ZrAu2Al2 (I4/mmm)
functional: r²SCAN
magnetic moment per atom: 0.17 μ_B/atom

ZnGa4As4S(01-120) (R3m), top layer ZnGa4As4S, then ZnGa4As4S, from the bulk band edges
functional: r²SCAN
surface electron affinity: 4.14 eV

Ca2NAt (R-3m)
functional: HSE
calculated energy gap: 2.51 eV

ScMoAl2 (Immm)
functional: r²SCAN
bare intraband plasma frequency ħω_p: 3.72 eV
lowest bare plasma energy over all polarisations: 3.55 eV
first (lowest) plasmon energy: 16.90 eV
absorptance averaged over the solar spectrum in the opaque limit: 46 %
light transmittance τv of a 10 nm layer: 17 %
energy width ΔE of the hyperbolic window: 0.00 eV

cubic La(100) on cubic KMgF3(100)
functional: r²SCAN+rVV10
remark: this method failed a lab check: work of separation
W_sep: 0.569 J m⁻²

RbAuO2 (Cmcm)
functional: r²SCAN
average phonon frequency of the Rb atoms: 85 1/cm
average phonon frequency of the Au atoms: 147 1/cm
average phonon frequency of the O atoms: 429 1/cm

double perovskite barium indium tantalate, v_O
functional: r²SCAN with HSE06 band edges
remark: further charges may be stable
full width at half maximum of the emission band at 300 K for hole capture at charge +1: 0.64 eV

HfCr2Pt9 (P4/mmm)
functional: r²SCAN
remark: metallic, and in good metals electrons carry most of the heat
Pugh ratio (K/G): 2.55
longitudinal wave velocity: 4.44 km/s
vt: 2.25 km/s
mean sound velocity vm: 2.53 km/s
TD: 303 K
κL,min: 0.81 W/mK

hafnium monosilicide (Cmcm)
functional: r²SCAN
second-order elastic constant C11: 247 GPa
second-order elastic constant C12: 75.0 GPa
second-order elastic constant C13: 135 GPa
second-order elastic constant C22: 362 GPa
second-order elastic constant C23: 75.6 GPa
second-order elastic constant C33: 274 GPa

CsAuSe3(001) (C2/c), 3.5 Å thick film
functional: HSE06+BSE
lowest direct exciton binding energy: 2.298 eV
energy of the first bright exciton: 1.056 eV

AgMgZnF6 (C2/c)
functional: r²SCAN shifted to the HSE06 gap
long-wavelength refractive index: 1.64
ε∞: 2.69
n(589 nm): 1.73
optical anisotropy Δn in the long-wavelength limit: 0.074
optical birefringence at 589 nm: 0.096
Abbe value: 5.2

Zn3In, thin (001)-oriented layer, ~8 Å thick
functional: rMS-RPBEl
N(E) within ~0.2 eV of EF: 0.313 states/eV per atom

MoCoB (Pnma), electrons as charge carriers
functional: r²SCAN+SOC
remark: The undoped crystal's own electrons and holes change the coefficient by 10 μV/K or more up to 10²¹ per cm³ at 300 K, up to 10²¹ at 600 K and up to 10²¹ at 900 K, and the second set's often at heavier doping and lower temperature too. Those values, of which some even have their sign reversed, hang on the overlap, and on giving electrons and holes the same relaxation time. r2SCAN can close a real gap. HSE06 gives these bands no gap
absolute Seebeck coefficient S(T = 300 K) at doping level N = 1e+18 cm⁻³: 7 μV K⁻¹
absolute Seebeck coefficient S(T = 300 K) at doping level N = 1e+19 cm⁻³: 7 μV K⁻¹
absolute Seebeck coefficient S(T = 300 K) at doping level N = 1e+20 cm⁻³: 5 μV K⁻¹
absolute Seebeck coefficient S(T = 300 K) at doping level N = 1e+21 cm⁻³: -7 μV K⁻¹

Ru2ZrIn (P4/mmm)
functional: r²SCAN
C_abs/V of a small sphere in water (400–700 nm): 8.0 μm²/μm³
C_abs/V of a small sphere in water (700–1350 nm): 6.9 μm²/μm³

SnVF5 (Immm), ↑↓↑↓ spin stacking of (001) planes
functional: r²SCAN
magnetic moment per atom: 0.00 μ_B/atom

RuW2Te4 (P1)
functional: r²SCAN+rVV10
hull distance: 56 meV atom⁻¹
cohesive energy of the solid: 4.96 eV atom⁻¹
density: 9.18 g/cm³
energy of formation including the spin-orbit interaction: -0.149 eV atom⁻¹